DFT results

Ca3Bi2Sb (space group P63/mcm) by r2SCAN+rVV10 → N(EF) 0.27 per eV per atom
tetragonal TaMnIrZn (space group I-4m2) by r2SCAN → N(EF) 0.10 per eV per atom
orthorhombic Y₅SbS₄ (space group Immm) by r2SCAN → N(EF) 0.43 per eV per atom
orthorhombic LaAuGa (space group Imm2) by r2SCAN → N(EF) 0.42 per eV per atom
rhombohedral LaZn₉In₂ (space group R-3m) by r2SCAN → N(EF) 0.31 per eV per atom
monoclinic BaFe₃As₃ (space group P2₁/m) by r2SCAN → N(EF) 0.25 per eV per atom
tetragonal CaPt₂InGe (space group P4/nmm) by r2SCAN → N(EF) 0.49 per eV per atom
monoclinic Ca₂Ag₂BiSb (space group Pm) by r2SCAN+rVV10 → N(EF) 0.003 per eV per atom